Calculations on an α-Al (111) contact to hexagonal BaAgSb (0001) with r²SCAN+rVV10 with HSE06 band edges (remark: this method failed a lab check: a barrier's change between two metals on one substrate) yield an electron barrier of 0.801 eV and a hole barrier of -0.446 eV. With r²SCAN+rVV10 with HSE06 band edges, we obtain for a cubic TiIr3 (111) contact to rhombohedral aluminum fluoride (0001) (remark: this method failed a lab check: a barrier's change between two metals on one substrate) an electron barrier of 3.84 eV and a hole barrier of 6.91 eV. With r²SCAN+rVV10 with HSE06 band edges, we obtain for a hexagonal niobium diselenide (0001) contact to monoclinic vanadium pentoxide (001) (remark: this method failed a lab check: a barrier's change between two metals on one substrate) an electron barrier of 0.400 eV and a hole barrier of 2.43 eV. With r²SCAN with HSE06 band edges, we obtain for gallium arsenide (001) with a rhodium silicide overlayer (remark: this method failed a lab check: a barrier's change between two contacts on one III–V crystal; this method failed a lab check: a barrier's change between two nitrides or other such compounds on Si or Ge) an electron barrier of 0.666 eV and a hole barrier of 0.560 eV. With r²SCAN with HSE06 band edges, we obtain for LaCu2 on CdTe(110) (remark: this method failed its lab check) an electron barrier of -0.09 eV and a hole barrier of 1.33 eV. With r²SCAN+rVV10 with HSE06 band edges, we obtain for a cubic iridium (110) contact to orthorhombic gadolinium aluminate (001) (remark: this method failed a lab check: a barrier's change between two metals on one substrate; 4f levels left out) an electron barrier of 4.30 eV and a hole barrier of 2.54 eV. With r²SCAN+rVV10 with HSE06 band edges, we obtain for a fcc gold (111) contact to orthorhombic lithium triborate (100) (remark: this method failed a lab check: a barrier's change between two metals on one substrate) an electron barrier of 4.18 eV and a hole barrier of 4.24 eV. Calculations on 4H-SiC (0001) with an Au3Zn overlayer with r²SCAN with HSE06 band edges (remark: this method failed its lab check) yield an electron barrier of 1.54 eV and a hole barrier of 1.60 eV.